Simulation summary

We ran r2SCAN+rVV10 on C10H8Br2Fe in P2_1, #4 and found that its electron effective mass along an axis tilted 13 degrees from [10−1] is 3.1 m_e, its electron eff. mass (22° off the (100) normal) is 11 m_e and its electron effective mass along b is 16 m_e.

When SrPt6Ga12 in R-3m, #166 is calculated with DFT (r2SCAN), the DOS at the Fermi level (SOC included) is 0.17 per eV per atom.

We ran Boltzmann equation in r2SCAN+rVV10 on Gd3InO6 in R-3, #148 and found that its relative coherence contribution to the lattice thermal conductivity at room temperature (BTE, r2SCAN) is 3.75 % and its mean fractional phonon linewidth at room temperature from r²SCAN Boltzmann transport calculations is 1.59 %.

We ran r2SCAN+rVV10 on LaGaBr4 in C2/m, #12 and found that its Vzz at the La nucleus is 10.3 ×10²¹ V/m², its asymmetry parameter η of the La EFG tensor is 0.99, its magnitude of e²qQ/h at the La site is 51.4 MHz, its position of the highest-frequency peak in the lanthanum NQR spectrum is 9.85 MHz, its Vzz at the Ga nucleus is 1.94 ×10²¹ V/m² and its asymmetry parameter η of the Ga EFG tensor is 0.24.

When Chevrel phase YbMo6Se8 is calculated with DFT (r2SCAN), the mean atoms-in-molecules (AIM) charge on Yb is 1.67 e, the mean atoms-in-molecules (AIM) charge on Mo is 0.83 e and the mean atoms-in-molecules (AIM) charge on Se is -0.83 e.

We ran BSE on r2SCAN on magnesite (MgCO3) in R-3c and found that its linear dichroism in C K-edge XAS is 26.90 Mb and its BSE core-exciton binding energy of the first C K-edge peak is 6.3 eV.

We ran r2SCAN+rVV10 on K2PbI2F2 in I4/mmm and found that its theoretical minimum vertical gap between the valence and conduction bands is 3.35 eV and its theoretical E_gap with SO coupling is 2.52 eV.

We ran DFT (r2SCAN) on the 121Sb Mössbauer spectrum of RbNa2SbF6 in R3 and found that its Sb isomer shift relative to InSb is -7.51 mm/s, its e²qQ for Sb is 10.52 mm/s, its Vzz at the Sb nucleus is -24.0 ×10²¹ V/m² and its asymmetry parameter η of the Sb EFG tensor is 0.00.